DFT results

With r²SCAN+rVV10, we obtain for aluminum metaborate [#2] a bulk modulus of 72 GPa.
With PBE, we obtain for SmScSi [#129] a bulk modulus of 71 GPa.